pyrite-type SnO2 [Pa-3], Li substituting for Sn, 1 in 16; DFT (LDA) (remark: doubtful: a missing or small moment may come from starting with too little spin, or none); M_tot per cell 0.003 μB; maximum atom-resolved spin moment 0.000 μB
Cl6 In1 Ti1 Tl2 [R-3, No. 148], Pt_Ti, 1 in every 4 substituted; MS-PBEl (remark: doubtful); M_tot per cell 1.99 μB
Br4 Li2 Mn1 [Cmmm, No. 65], Cl_Br (5-fold site), 1 in every 16 substituted; MS-PBEl; M_tot per cell 20 μB; maximum atom-resolved spin moment 4.528 μB
Ba1 Ni1 O8 Se2 [R-3, No. 148], N_O (3-fold site), 1 in every 32 substituted; DFT-PBEsol; M_tot per cell 9 μB; maximum atom-resolved spin moment 1.675 μB
Ga1 O8 Ru1 Sr4 [Cmmm, No. 65], Na_Sr (site 2 of 2), dopant: Na, 12.5%; vdW-DF (remark: not the ground state); M_tot per cell 5 μB; maximum atom-resolved spin moment 1.497 μB
Mn7Fe [Fm-3m], neutral Mn vacancy (next to 12 Mn), 32-atom cell; DFT-r2SCAN (remark: doubtful); M_tot per cell 114.5 μB
Ba1 Ga3 Mn1 [P4/mmm, No. 123], Al_Ga, 1 in every 18 substituted; DFT-PBEsol; M_tot per cell 0.000 μB; maximum atom-resolved spin moment 0.871 μB
Bi1 O4 Ta1 [P-1, No. 2], Cr_Bi (site 1 of 2), 1 in every 4 substituted; PBEsol+U; M_tot per cell 3 μB
Au2 Ni7 [P-31m, No. 162], Pt_Ni (next to 6 Au and 6 Ni), 1 in every 21 substituted; DFT-PBEsol (remark: doubtful); M_tot per cell 12.3 μB
Cs2 F6 Ti1 [Fm-3m, No. 225], vanadium incorporated on the titanium sublattice, 1 in every 4 substituted; DFT-PBEsol; M_tot per cell 1 μB; maximum atom-resolved spin moment 0.822 μB
Ag1 Cu4 F8 [C2/m, No. 12], V_F⁰ (site 1 of 3), simulation box of 26 atoms; DFT-HSE06; M_tot per cell 5 μB; maximum atom-resolved spin moment 0.825 μB
orthorhombic FeSi2, F_Si (site 1 of 2), 1 in every 16 substituted; DFT-PBEsol; M_tot per cell 0.990 μB; maximum atom-resolved spin moment 0.375 μB
stannite Cu2CdSiTe4 [I-42m], Mo substituting for Cu, 1 in 8; EV93 (remark: doubtful); M_tot per cell 0.952 μB
Ag3 C6 Cd1 K1 N6 [P312, No. 149], H_i⁰, simulation box of 34 atoms; mBEEF; M_tot per cell 1 μB; maximum atom-resolved spin moment 0.352 μB
Ca1 Ni1 O8 Sc4 [R3m, No. 160], F_O (next to 1 Ni and 3 Sc), 1 in every 16 substituted; r2SCAN+rVV10; M_tot per cell 3 μB; maximum atom-resolved spin moment 1.663 μB
In3GaTeSe3 [R3m], Sn substituting for Ga, 1 in 4; r2SCAN+D3(BJ) (remark: doubtful: the moment doesn't fit the electron count, so bands are partly filled on this k-mesh); M_tot per cell 0.703 μB; maximum atom-resolved spin moment 0.129 μB